When V2MoO5 (P-1, #2) is calculated with r2SCAN+U, the net magnetic moment is 3.00 μB/formula unit.
When YNiSn (P-62m) is calculated with r2SCAN meta-GGA, the net magnetic moment is 0.00 μB/formula unit.
We ran r2SCAN meta-GGA on SmCoGa2 (Cmmm) (remark: 4f moments left out) and found that its net magnetic moment is 0.00 μB/formula unit.
We ran r2SCAN meta-GGA on beta-SrGe(PO4)2 and found that its net magnetic moment is 0.00 μB/formula unit.
When full-Heusler TiCo2Sn is calculated with DFT (PBEsol), the net magnetic moment is 1.99 μB/formula unit.
We ran r2SCAN meta-GGA on B2 ScAu and found that its net magnetic moment is 0.00 μB/formula unit.
We ran r2SCAN meta-GGA on NiNb2N4 (Pmc21, #26) and found that its net magnetic moment is 0.00 μB/formula unit.
We ran r2SCAN meta-GGA on PtNi2 (P-3m1, #164) (remark: another spin order may be lower) and found that its net magnetic moment is 1.81 μB/formula unit.
When Cs2PaNpSe4 (P2/m, #10) is calculated with r2SCAN+rVV10, the net magnetic moment is 0.00 μB/formula unit.
When Cu2GeO3 (Pnma) is calculated with r2SCAN meta-GGA, the net magnetic moment is 0.00 μB/formula unit.
When Cu3S2 (P63/mmc, #194) is calculated with r2SCAN meta-GGA, the net magnetic moment is 0.00 μB/formula unit.
We ran r2SCAN meta-GGA on Cs2MgGe4 (Imm2) and found that its net magnetic moment is 0.00 μB/formula unit.
We ran r2SCAN meta-GGA on LiY4GaSi2 (I4/mcm) and found that its net magnetic moment is 0.00 μB/formula unit.
When Fe7V3O16 (Cm, #8) is calculated with r2SCAN+U, the net magnetic moment is 21.00 μB/formula unit.
When MgGa2Te2Se2 (P-3m1, #164) is calculated with r2SCAN+rVV10, the net magnetic moment is 0.00 μB/formula unit.
We ran r2SCAN meta-GGA on Ag2MgSeI2 (Cmc21, #36) and found that its net magnetic moment is 0.00 μB/formula unit.
We ran r2SCAN+rVV10 on Cs6Cu3Cl10 (P1, #1) (remark: the magnetic order is undecided) and found that its net magnetic moment is 1.00 μB/formula unit.
We ran HSEsol on Cs2CuInCl6 (Fm-3m, #225) and found that its net magnetic moment is 0.00 μB/formula unit.
We ran r2SCAN meta-GGA on U3Si (triuranium silicide) (P42/mmc, #131) (remark: the magnetic order is undecided) and found that its net magnetic moment is 3.2 μB/formula unit.
When GdZn3P3 (P63/mmc, #194) is calculated with r2SCAN meta-GGA (remark: the magnetic order is undecided), the net magnetic moment is 0.00 μB/formula unit.
When NaAl(CN2)2 (Pnma, #62) is calculated with r2SCAN+rVV10, the net magnetic moment is 0.00 μB/formula unit.
When LaF3 (lanthanum fluoride) (P63/m, #176) is calculated with PBE0, the net magnetic moment is 0.00 μB/formula unit.
When MnCrIr2O5F3 (Pmn21, #31) is calculated with r2SCAN meta-GGA, the net magnetic moment is 0.00 μB/formula unit.
When KRhGe (P4/nmm, #129) is calculated with optB88-vdW, the net magnetic moment is 0.00 μB/formula unit.